Sr2PdAuGa4 [Amm2] was studied in r²SCAN, where its Pd-site V_zz equals 4.48 ×10²¹ V/m², its EFG asymmetry parameter η at the Pd site equals 0.63, its abs(C_Q) for Pd equals 71.5 MHz and its frequency of the uppermost Pd NQR line equals 20.1 MHz.

Within r²SCAN+rVV10, CaFeB [P4/nmm, tetragonal] is found to have a B-site V_zz of 1.27 ×10²¹ V/m², an EFG asymmetry parameter η at the B site of 0.00, an abs(C_Q) for B of 1.25 MHz and a frequency of the uppermost B NQR line of 0.624 MHz.

Y3AgO6 [P-1] was studied in r²SCAN, where its Ag-site V_zz equals 2.87 ×10²¹ V/m² and its EFG asymmetry parameter η at the Ag site equals 0.69.

Within r²SCAN, HfZrNiAs [P2_1/m, monoclinic] is found to have an As-site V_zz of 1.87 ×10²¹ V/m², an EFG asymmetry parameter η at the As site of 0.65, an abs(C_Q) for As of 14.1 MHz and a frequency of the uppermost As NQR line of 7.51 MHz.

Li5AgS3 [C2/c, monoclinic] was studied in r²SCAN, where its Ag-site V_zz equals 2.79 ×10²¹ V/m² and its EFG asymmetry parameter η at the Ag site equals 0.87.

BeCdGe2P4 [I-4, tetragonal] was studied in r²SCAN, where its P-site V_zz equals -7.76 ×10²¹ V/m² and its EFG asymmetry parameter η at the P site equals 0.85.

CsN2H5S2O6 [P2_12_12_1, orthorhombic] was studied in r²SCAN+rVV10, where its Cs-site V_zz equals 2.38 ×10²¹ V/m², its EFG asymmetry parameter η at the Cs site equals 0.36, its abs(C_Q) for Cs equals 0.197 MHz and its frequency of the uppermost Cs NQR line equals 0.042 MHz.

CdScNpO6 [P-31c, trigonal] was studied in r²SCAN, where its Np-site V_zz equals 33.7 ×10²¹ V/m², its EFG asymmetry parameter η at the Np site equals 0.00, its O-site V_zz equals 3.56 ×10²¹ V/m², its EFG asymmetry parameter η at the O site equals 0.57, its abs(C_Q) for O equals 2.20 MHz and its frequency of the uppermost O NQR line equals 0.625 MHz.

SrCu2(SeO3)2Cl2 [P2_1, monoclinic] was studied in r²SCAN+U, where its Sr-site V_zz equals -4.57 ×10²¹ V/m², its EFG asymmetry parameter η at the Sr site equals 0.29, its abs(C_Q) for Sr equals 33.7 MHz and its frequency of the uppermost Sr NQR line equals 5.58 MHz.

La2Ag4ZnAl3 [P-4m2, tetragonal] was studied in r²SCAN, where its La-site V_zz equals 5.68 ×10²¹ V/m², its EFG asymmetry parameter η at the La site equals 0.30, its abs(C_Q) for La equals 28.3 MHz, its frequency of the uppermost La NQR line equals 6.00 MHz, its Zn-site V_zz equals 1.30 ×10²¹ V/m² and its EFG asymmetry parameter η at the Zn site equals 0.00.

Within r²SCAN, Hf4InGaC2 [P-6m2] is found to have an In-site V_zz of -25.7 ×10²¹ V/m², an EFG asymmetry parameter η at the In site of 0.00, an abs(C_Q) for In of 479 MHz, a frequency of the uppermost In NQR line of 79.9 MHz, a Ga-site V_zz of -17.1 ×10²¹ V/m² and an EFG asymmetry parameter η at the Ga site of 0.00.

Within r²SCAN, YMg2Au4Al [R-3m, rhombohedral] is found to have an Al-site V_zz of 0.21 ×10²¹ V/m², an EFG asymmetry parameter η at the Al site of 0.00, an abs(C_Q) for Al of 0.736 MHz and a frequency of the uppermost Al NQR line of 0.221 MHz.